Formula  Space group  Method  Strongest Raman line [cm-1]  Strongest Raman line percent of area  Strongest Raman line efficiency [×10⁻⁹ per cm per sr]  Total Raman efficiency [×10⁻⁹ per cm per sr]  Mean electronic permittivity  measured
FeSi4As4  P1  r2SCAN meta-GGA  341  13  3400  26000  16.12  -
tetragonal ordered Cd0.5Zn0.5SiAs2  I-4  r2SCAN meta-GGA  127  26  1300  5100  11.29  -
monoclinic Ga3AsTe2Se  Cm  r2SCAN+rVV10 and r2SCAN  97  26  5000  19000  9.51  -
monoclinic Sb2Se3  C2/m  r2SCAN+rVV10 and r2SCAN  182  35  170000  490000  17.73  Sb2Se3 (Sb2S3 type, Pnma): electronic permittivity = 15.1 (single crystal, along c, 90 K, infrared reflectivity)
Al4(P2S6)3  C2  r2SCAN+rVV10 and r2SCAN  390  40  2100  5200  5.70  -
tetragonal Ba4Hf3S10  I4/mmm  r2SCAN+rVV10 and r2SCAN  344  49  590  1200  6.98  -
Na4Ga3Si3O12Cl sodalite  -  r2SCAN meta-GGA  479  61  43  70  2.34  -
hexagonal Sr(OH)Cl  P6_3mc  r2SCAN meta-GGA  3765  38  42  110  2.63  -
orthorhombic La2TeO6  P2_12_12_1  r2SCAN meta-GGA  703  34  220  650  3.85  -
monoclinic HfO2  P2_1/c  r2SCAN meta-GGA  494  19  91  480  4.54  HfO2 (phase not stated): electronic permittivity = 4 (refractive index squared)
orthorhombic MgZn2O3  Imm2  r2SCAN meta-GGA  168  35  11  31  3.70  -
monoclinic ErMoO4Cl  C2/m  r2SCAN meta-GGA  972  32  340  1000  3.53  -